DFT results

Q: What does DFT-r2SCAN give for Sb substituting for Mn in CsLaMnCl6 (space group P312) (1 in 6)?
A: The mean distance from the doped site to its 6 nearest neighbours is 2.852 Å and the change in volume per atom is -3.086 %.